[r2SCAN] Zn2Au6Ge [C2/m]: CIELAB lightness L* = 88, colour parameter a* = 1, b* = 4, C* (CIELAB color) = 4
[r2SCAN] Nb3Se4 [P6_3/m]: CIELAB lightness L* = 72, colour parameter a* = -7, b* = 8, C* (CIELAB color) = 10
[r2SCAN] Ga5MoHf2 [I4/mmm]: CIELAB lightness L* = 79, colour parameter a* = 1, b* = 3, C* (CIELAB color) = 3
[r2SCAN] Ir3Ta [P6_3/mmc]: CIELAB lightness L* = 78, colour parameter a* = 0.00, b* = -2, C* (CIELAB color) = 2